## ordered LaAu2ZnAl0.5Ga0.5 [C222], +1.8% [100]/[010] shear strain
optB88-vdW results
remark: doubtful: the k-mesh, or the interpolation on it, may be too coarse
density of states within about 0.2 eV of the Fermi energy: 0.662 states/eV per atom

## AuBa2O6W [C2/m]
DFT (PBEsol) results
density of states within about 0.2 eV of the Fermi energy: 0.240 states/eV per atom

## CuMgTiZn [F-43m]
DFT (PBEsol) results
density of states within about 0.2 eV of the Fermi energy: 0.515 states/eV per atom
mean magnitude of the group velocity on the Fermi surface: 4.372 10⁵ m/s
shear modulus (VRH average): 56.44 GPa
VRH Young's modulus: 143.2 GPa
elastic tensor component C11: 141.1 GPa
elastic tensor component C12: 84.25 GPa

## C3Mo2Sc2 [C2/m]
TASK results
density of states within about 0.2 eV of the Fermi energy: 0.326 states/eV per atom

## FeMn2Sn [P4/mmm]
rMS-RPBEl results
density of states within about 0.2 eV of the Fermi energy: 0.546 states/eV per atom
mean magnitude of the group velocity on the Fermi surface: 2.631 10⁵ m/s
spin polarization near the Fermi level: -15.96 %
largest atomic spin magnetic moment: 3.184 Bohr magnetons

## Fe2Pd3Ni3 [Pmmm], -1% biaxial strain in the (001) plane
HISS results
density of states within about 0.2 eV of the Fermi energy: 0.264 states/eV per atom
spin polarization near the Fermi level: -23.86 %
largest atomic spin magnetic moment: 3.536 Bohr magnetons

## D019 Al3Y [P6_3/mmc]
hybrid DFT (HSE06) results
density of states within about 0.2 eV of the Fermi energy: 0.281 states/eV per atom

## Ni2P2Y [P4/nmm]
SCAN results
density of states within about 0.2 eV of the Fermi energy: 0.318 states/eV per atom